Computed values

DFT-r2SCAN gives orthorhombic MoMg3N4 in Pmn21, orthorhombic a total spin moment of 0.00 μB/formula unit.
DFT-r2SCAN gives tetragonal FeBa2O4 in I4/mmm, tetragonal (remark: the magnetic order is undecided) a magnetic moment of 3.89 μB/formula unit.
DFT-PBEsol predicts that tetragonal Ni3FeV2 in P4/mmm, tetragonal (remark: another spin order may be lower) has a net magnetisation of 3.08 μB per formula unit.
r2SCAN+rVV10 gives trigonal Zr2Sb2S7 in P-3m1, trigonal a magnetic moment of 0.00 μB per formula unit.
DFT-PBEsol gives orthorhombic NiCoWFe in Cmme, orthorhombic (remark: another spin order may be lower) a magnetic moment of 2.01 μB/formula unit.
DFT-HSE06 gives trigonal MnInMgCl6 in P312, trigonal (remark: another spin order may be lower) a net magnetisation of 4.01 μB per formula unit.
r2SCAN+rVV10 gives monoclinic V2GaTe4 in C2/m, monoclinic a total magnetic moment per formula unit of 0.00 μ_B.
DFT-r2SCAN predicts that YPd2O4 in I41/a has a magnetic moment per formula unit of 0.00 μB.
DFT-PBEsol gives LiRhSn in Cmcm a total spin moment per formula unit of 0.00 μB.
DFT-r2SCAN gives orthorhombic Nb3SnO8 in Pmmm, orthorhombic a magnetic moment per formula unit of 0.00 μB.
DFT-HSE06 gives trigonal LuLi3O3 in P-31m, trigonal a net magnetic moment of 0.00 μB/formula unit.
DFT-PBEsol gives rhombohedral InTiLa2O6 in R-3, rhombohedral (remark: another spin order may be lower) a magnetic moment per formula unit of 1.0 μB.
DFT-r2SCAN predicts that Na3Pd12Ag in Im-3m (remark: the magnetic order is undecided) has a net magnetic moment of 1.68 μB/formula unit.
DFT-r2SCAN gives monoclinic TaCeBa2O6 in C2/m, monoclinic a magnetic moment of 1.0 μB per formula unit.
DFT-HSE06 predicts that cubic Au3Cr in Pm-3m, cubic has a magnetic moment of 4.75 μB per formula unit.
DFT-PBEsol predicts that monoclinic (CH8N5)(C4N5) in P21, monoclinic has a net magnetic moment of 0.00 μB/formula unit.
DFT-r2SCAN predicts that orthorhombic AlFeN2 in Pna21, orthorhombic has a net magnetisation of 0.00 μB per formula unit.
DFT-r2SCAN gives rhombohedral Ni4CoGeTe2 in R3m, rhombohedral (remark: the magnetic order is undecided) a magnetic moment per formula unit of 0.00 μB.
DFT-r2SCAN gives Sr2IrTaO6 in P21/c a total spin moment per formula unit of 0.00 μB.
DFT-r2SCAN predicts that tetragonal YNaK2P2 in P-4m2, tetragonal has a net magnetic moment of 0.00 μB/formula unit.
DFT-PBE gives tetragonal Ga2BaGe2 in I4/mmm, tetragonal a total magnetic moment of 0.00 μB per formula unit.
DFT-HSE06 predicts that Cs2RbLuF6 in R-3 has a total magnetic moment of 0.00 μB/formula unit.
DFT-r2SCAN predicts that cubic RuLu2Li in Fm-3m, cubic has a net magnetic moment of 0.00 μB/formula unit.
vdW-DF3-opt2 gives 1T-SiTe2 in P-3m1 a net magnetic moment of 0.00 μB per formula unit.